Computed values

cubic O3Re in Pm-3m, cubic by PBE => magnetic moment 0.00 μB per formula unit
Mo7Si3 in P42/mmc, tetragonal by r2SCAN => magnetic moment 0.00 μB per formula unit
AlFe2GaNi12 in I4/mmm, tetragonal by LDA (remark: another spin order may be lower) => magnetic moment 10.47 μB per formula unit
Bi2FeO6Ru in P4/mmm, tetragonal by optB86b-vdW+U+SOC (remark: another spin order may be lower) => magnetic moment 6.07 μB per formula unit